Crystal; Space group; Functional; Result; measured
Sc2ZrPt3; Immm; r2SCAN meta-GGA; "length of lattice vector a 3.441 Å; cell parameter along the b axis 4.319 Å; lattice constant c 15.15 Å; calculated density 11.30 g/cc; mean nearest-neighbour (NN) spacing 2.740 Å; mean Pt–neighbor distance (9 nearest neighbors) 2.873 Å"; -
trigonal SnGeSi; No. 156; r2SCAN meta-GGA; "length of lattice vector a 4.173 Å; lattice constant c 10.23 Å; calculated density 4.723 g/cc; mean nearest-neighbour (NN) spacing 2.495 Å"; -
hexagonal Co-Pd-Ni compound CoPdNi2; No. 187; r2SCAN meta-GGA; "length of lattice vector a 2.578 Å; lattice constant c 8.252 Å"; -
hexagonal Gd5Si3 (gadolinium silicide); No. 193; BEEF-vdW; "length of lattice vector a 8.628 Å; lattice constant c 6.401 Å"; a = 8.51, c = 6.39 Å (Mn5Si3 type)